Calculated properties

crystal, symmetry, functional, result
tetragonal Pd4PtAgAu2, P4/mmm, DFT (r2SCAN), unit cell volume (Z = 1) 126.7 Å³
Fr2PtH4, I4/mmm, r²SCAN+rVV10, unit cell volume (14 atoms) 343.8 Å³
NaNF6, Fm-3m, DFT-PBE, volume of the unit cell 494.1 Å³; number of formula units Z 4
cubic ScAl3N4, Pm-3m, PET-OMAD-S+D3(BJ) (machine-learned potential), volume of the conventional unit cell (8 atoms) 71.81 Å³
tetragonal LaSc2AlN4, I-4m2, DFT-PBE, cell volume V (16 atoms) 207.6 Å³; volume per atom 12.97 Å³
Zn2HfSe4, Cccm, r²SCAN+rVV10, unit cell volume (28 atoms) 589.4 Å³
PbSn4Te5, I4/mmm, DFT-PBEsol, unit cell volume 632.1 Å³; number of formula units Z 2; volume per atom 31.61 Å³
orthorhombic CoIrSi, Pnma, DFT (r2SCAN), cell volume V 144.4 Å³; number of formula units Z 4
orthorhombic BeZnSe2, Pmc2_1, DFT (r2SCAN), conventional cell volume 159.0 Å³; number of atoms in the cell 8
Rb2SnCl2I4, C2/m, PET-OMat-S (machine-learned potential), volume of the unit cell 758.3 Å³; number of atoms in the cell 18
rhombohedral AlGeSi3Te, R-3m, r²SCAN+rVV10, "conventional cell volume (hexagonal axes, Z = 6) 855.7 Å³"
YTaN2, P63/mmc, DFT (LDA), unit cell volume 92.19 Å³; number of atoms in the cell 8; volume per atom 11.52 Å³
monoclinic Ca6SeTe3S2, C2, hybrid DFT (HSE06), conventional cell volume 678.1 Å³; number of atoms in the cell 24
Tl5Cl3Br2, C2/m, DFT (r2SCAN), unit cell volume 696.1 Å³; number of atoms in the cell 20
monoclinic tantalum diantimonide, C2/m, DFT (r2SCAN), volume of the unit cell 272.9 Å³; number of atoms in the cell 12
hexagonal LaB2, P6/mmm, DFT (r2SCAN), cell volume (3 atoms) 41.49 Å³